Compound & Symmetry & Theory & Result \\
\hline
trigonal BiGaWO6 & P312 & HSE06 & unit-cell volume 114.4 Å³; number of formula units Z 1 \\
cubic SnSi3Ge4 & P-43m & LDA & volume of the conventional unit cell 179.5 Å³; number of atoms in the cell 8 \\
InAlTe2 & I4/mcm & r2SCAN & volume of the conventional unit cell 500.6 Å³; number of atoms in the cell 16 \\
triclinic RbAg(IO3)4 & P1 & r2SCAN & unit cell volume 307.3 Å³; number of atoms in the cell 18; volume per atom 17.07 Å³ \\
triclinic Bi2Sb4O8Te & P-1 & HSE06 & unit cell volume (15 atoms) 344.4 Å³; volume per atom 22.96 Å³ \\
BaScO2 & P4/nmm & r2SCAN & cell volume V 140.4 Å³; number of formula units Z 2; volume per atom 17.55 Å³ \\
triclinic Mn2CrHf2N5 & P1 & r2SCAN+rVV10 & unit-cell volume (Z = 1) 107.7 Å³ \\
orthorhombic LaAgInGa2 & Imm2 & PBEsol & unit cell volume 216.1 Å³; number of formula units Z 2 \\
orthorhombic GeSi9C2 & Pmm2 & PET-MAD-S 1.6 (machine-learned potential) & volume of the conventional unit cell 197.7 Å³; number of formula units Z 1 \\
Sr2CaTi3O9 & P4/mmm & SevenNet-l3i5 (machine-learned potential) & unit cell volume 181.4 Å³; number of atoms in the cell 15 \\
orthorhombic CdHgSe2 & Pmn21 & MACE-MPA-0+D3(BJ) (machine-learned potential) & unit cell volume (8 atoms) 234.4 Å³; volume per atom 29.30 Å³ \\
CdGaAlSe3Te & P1 & LDA & conventional cell volume 183.6 Å³; number of atoms in the cell 7 \\
orthorhombic B5N3PAs & Imm2 & PBEsol & volume of the unit cell 164.9 Å³; number of atoms in the cell 20 \\
Co3Ni3Cd2N2 & P-4m2 & PET-OMat-S (machine-learned potential) & unit cell volume 114.9 Å³; number of atoms in the cell 10 \\
cubic Hf4C3N & Pm-3m & LDA & cell volume (8 atoms) 94.24 Å³; volume per atom 11.78 Å³ \\
monoclinic Y4IrTeSe2 & P2/m & r2SCAN+rVV10 & volume of the unit cell (8 atoms) 204.7 Å³ \\
triclinic SbI3Cl8 & P-1 & r2SCAN+rVV10 & unit-cell volume (Z = 1) 372.7 Å³ \\
rhombohedral MgBe6C2N2 & R3m & r2SCAN & cell volume V (hexagonal axes, Z = 3) 248.5 Å³; volume per atom 7.530 Å³ \\
tetragonal WCu & P4/mmm & LDA & volume of the conventional unit cell (Z = 1) 26.63 Å³ \\
arsenopyrite-type RuSbTe & - & r2SCAN & volume of the unit cell 269.3 Å³; number of atoms in the cell 12 \\
tetragonal In3GaTe4 & I-42m & PBEsol & conventional cell volume 473.0 Å³; number of atoms in the cell 16 \\
orthorhombic MnFeO3 & Ibca & r2SCAN+U & unit cell volume (80 atoms) 843.2 Å³; volume per atom 10.54 Å³ \\
hexagonal CaTiO2 & P-6m2 & r2SCAN+U & cell volume V 92.96 Å³; number of atoms in the cell 8 \\
Cs2CuGaAt6 & Cm & r2SCAN+rVV10 & conventional cell volume (Z = 2) 874.6 Å³ \\